Crystal & Symmetry & Theory & Result \\
\hline
Tl2Ca3Br8 & C2/m & r²SCAN+rVV10 & energy above the hull (EAH) 40 meV/atom; cohesive energy of the solid 3.65 eV per atom; ρ$_{calc}$ 4.14 g/cm3; E$_{form}$ (SOC) -1.833 eV per atom \\
BeZn$_{2}$CdTe$_{4}$ & P$\bar{4}$2m & r2SCAN & lowest optical-branch frequency at the BZ center (negative for an imaginary mode) 49.00 1/cm; mean electronic dielectric constant ε$_{∞}$ 7.548; direction-averaged n(0) 2.747 \\